Q: What does RPA+ on HSE06's orbitals give for Ti migration by the interstitial mechanism in Si3N4 (β-phase, charge +2, unpaired electrons: 2) (remark: this method missed its lab check)?
A: The migration barrier (along [0 0 1]) is 0.66 eV.

Task: estimate the r2SCAN result for Vac_Ir-mediated Au_Ir diffusion in fcc Ir.
Answer: migration barrier (in all three dimensions) 2.74 eV, top of the highest hop in which the guest moves 1.27 eV, activation energy of diffusion 4.01 eV, vacancy formation energy 1.58 eV and solute-vacancy binding energy (positive if they attract) 0.31 eV

Task: estimate the r2SCAN result for Ca hopping between interstitial positions in rhombohedral LiTaO3 (doubly positive) (remark: In r2SCAN the search met a form with two or more host atoms on other elements' sites, 3.2 eV under the path's top).
Answer: migration barrier (in all three dimensions) 4.59 eV

Task: estimate the r2SCAN result for H hopping between interstitial positions in wurtzite BeO (singly negative).
Answer: migration barrier (within the (0 0 1) plane) 1.37 eV and upper bound on the migration barrier (in all three dimensions) 1.69 eV

Task: estimate the r2SCAN result for Si migration by the vacancy mechanism in ZnSe (F-43m) (zinc-blende, on Zn's site, paired with a vacancy of Zn, charge 0).
Answer: migration barrier (in all three dimensions) 2.16 eV and top of the highest hop in which the guest moves 2.16 eV

Q: What does RPA+ on r2SCAN's orbitals give for Zn diffusion via vacancies in wurtzite ZnO (doubly negative) (remark: not checked against measurements)?
A: The migration barrier (one hop, over the second shortest distance, 3.24 Å) is 1.05 eV.

Q: What does RPA+ on r2SCAN's orbitals give for O migration by the vacancy mechanism in Sc2O3 (bixbyite, charge +2) (remark: not checked against measurements)?
A: The migration barrier (one hop, over the shortest distance, 2.73 Å) is 1.01 eV.

Q: What does HSE06 give for P migration by the interstitial mechanism in GaN (wurtzite, charge -1) (remark: In r2SCAN a form with the displaced host atom further from the guest, or the host further rearranged, lies up to 0.5 eV below the lowest compact form; In earlier runs, with structures that HSE06 relaxed itself, its barrier was 1.66 eV, so r2SCAN's may not suit this or the later methods; this method missed its lab check)?
A: The migration barrier (within the (0 0 1) plane) is 1.46 eV.

Task: estimate the RPA+ on HSE06's orbitals result for Sb hopping between interstitial positions in zincblende InP (triply positive).
Answer: migration barrier (in all three dimensions) 0.79 eV

Q: What does RPA+ on r2SCAN's orbitals give for Ar migration by the interstitial mechanism in In2O3 (bixbyite, charge 0) (remark: this method missed its lab check)?
A: The migration barrier (in all three dimensions) is 2.49 eV.

Task: estimate the HSE06 result for W migration by the interstitial mechanism in AlN (wurtzite, charge +2, unpaired electrons: 2) (remark: this method missed its lab check).
Answer: migration barrier (within the (0 0 1) plane) 2.04 eV

Task: estimate the RPA+ on r2SCAN's orbitals result for La hopping between interstitial positions in diamond-cubic Si (triply positive) (remark: At the highest saddle the closed shell isn't the lowest electronic state; If the spin changes on the way, to 2 unpaired electrons, the barrier in r2SCAN could be as low as 0.94 eV; If the spin changes on the way, to 2 unpaired electrons, the barrier in HSE06 could be as low as 1.17 eV; r2SCAN's gap at that k-point is only 0.23 eV in one structure, and the RPA is unsure at small gaps).
Answer: migration barrier (in all three dimensions) 1.04 eV

Q: What does RPA+ on HSE06's orbitals give for Hf hopping between interstitial positions in zincblende GaAs (singly positive, unpaired electrons: 3) (remark: The search reached its limit of time before it had tried every likely hop, so a lower path is likelier than usual; If the spin changes on the way, to 1 unpaired electrons, the barrier in r2SCAN could be as low as 0.88 eV)?
A: The migration barrier (in all three dimensions) is 1.82 eV.

Q: What does r2SCAN give for C migration by the interstitial mechanism in GaSb (F-43m) (zinc-blende, charge 0)?
A: The migration barrier (in all three dimensions) is 0.38 eV.

Q: What does HSE06 on a learned potential's paths give for Mg diffusion via vacancies in Mg2Mn(PO4)2 (P2_1/c, no. 14) (ion charge: 2, path: the easiest)?
A: The migration barrier is 2.13 eV.

Task: estimate the r2SCAN on a learned potential's paths result for Sr migration by the vacancy mechanism in scheelite SrWO4 (I41/a) (charge: 2, path: the easiest).
Answer: migration barrier 1.82 eV

Task: estimate the r2SCAN result for Zn hopping between interstitial positions in cuprite Cu2O (net charge 0).
Answer: migration barrier (in all three dimensions) 0.69 eV

Task: estimate the CCSD(T) embedded in RPA+ result for B hopping between interstitial positions in zircon-type HfSiO4 (singly negative) (remark: this method missed its lab check).
Answer: migration barrier (along [0 1 0]) 1.29 eV

Task: estimate the RPA+ on HSE06's orbitals result for Ru hopping between interstitial positions in ordered zincblende InGaAs2 (doubly positive) (remark: At the highest saddle the closed shell isn't the lowest electronic state; If the spin changes on the way, to 2 unpaired electrons, the barrier in r2SCAN could be as low as 0.74 eV; If the spin changes on the way, to 2 unpaired electrons, the barrier in HSE06 could be as low as 0.81 eV; The program warned of gap_may_close).
Answer: migration barrier (within the (0 0 1) plane) 1.01 eV

Task: estimate the HSE06 result for Ta migration by the interstitial mechanism in HfZrO4 (Pc) (ordered ferroelectric, charge +2, unpaired electrons: 1).
Answer: migration barrier (along [0 0 1]) 2.54 eV

Task: estimate the HSE06 result for S hopping between interstitial positions in orthorhombic Si2N2O (net charge 0).
Answer: migration barrier (along [0 0 1]) 0.56 eV

Q: What does HSE06 give for P hopping between interstitial positions in β-Ga2O3 (net charge +5) (remark: In r2SCAN a form with the displaced host atom further from the guest, or the host further rearranged, lies up to 0.2 eV below the lowest compact form)?
A: The migration barrier (along [0 1 0]) is 2.33 eV.

Task: estimate the r2SCAN result for Zn migration by the interstitial mechanism in CaF2 (Fm-3m) (fluorite-type, charge +2).
Answer: migration barrier (in all three dimensions) 2.06 eV

Task: estimate the HSE06 on a learned potential's paths result for Si diffusion via vacancies in hexagonal WSi2 (P6_222, no. 180) (path: the easiest).
Answer: migration barrier 0.48 eV